{"formula": "In2NpBr6", "sg": "P21/c", "case": "237Np Mössbauer spectrum", "xc": "r2SCAN", "neptunium isomer shift referenced to NpAl2 [mm/s]": -2}
{"formula": "LiNpSbS4", "sg": "Imma, #74", "case": "Np-237 Moessbauer spectrometry", "xc": "r²SCAN+rVV10", "neptunium isomer shift referenced to NpAl2 [mm/s]": -4}